Calculated properties

SiBCP (R3m)
functional: r2SCAN meta-GGA
unit-cell volume (hexagonal axes, Z = 3): 132.2 Å³

La4FeSb2S10 (Pbcm)
functional: DFT-LDA
unit cell volume: 1418 Å³
number of atoms in the cell: 68
volume per atom: 20.86 Å³

Ni6CSi2 (P-62m)
functional: DFT (PBEsol)
volume of the conventional unit cell (9 atoms): 88.95 Å³
volume per atom: 9.884 Å³

NbV2TiO8 (Cmmm)
functional: PET-OMat-S (machine-learned potential)
unit cell volume (Z = 2): 265.6 Å³

Cu3Al (I4/mmm)
functional: HSE06 hybrid DFT
cell volume V: 99.71 Å³
number of atoms in the cell: 8
volume per atom: 12.46 Å³

MoTaTi4Zr2Ge4 (I4mm)
functional: DFT (PBEsol)
volume of the unit cell: 394.8 Å³
number of atoms in the cell: 24

P4S (Amm2)
functional: HSE06+D3
unit cell volume: 204.9 Å³
number of atoms in the cell: 10

InGaAl2N4 (Pm)
functional: MACE-MPA-0 (machine-learned potential)
volume of the unit cell: 97.23 Å³
number of formula units Z: 1

Sn3Ge3Se2Te4 (Cm)
functional: rVV10
volume of the conventional unit cell: 723.5 Å³
number of atoms in the cell: 24

zinc-blende BePo (F-43m)
functional: r2SCAN meta-GGA
unit cell volume: 202.2 Å³
number of formula units Z: 4
volume per atom: 25.28 Å³

Zn2MnO3 (Cmc21)
functional: r2SCAN meta-GGA
cell volume (Z = 4): 293.8 Å³

GeSnO4 (Cc)
functional: DFT (PBEsol)
unit cell volume: 450.4 Å³
number of formula units Z: 4